Computed values

We ran r2SCAN meta-GGA on tetragonal LaRh2GaGe (space group I4mm) and found that its density of states at the Fermi level is 0.51 per eV per atom. We ran r2SCAN with HSE06 band edges on Sc5Si3 on AlGaAs2(001) (remark: this method failed its lab check) and found that its Schottky barrier to the conduction band is 0.40 eV and its Schottky barrier to the valence band is 1.34 eV.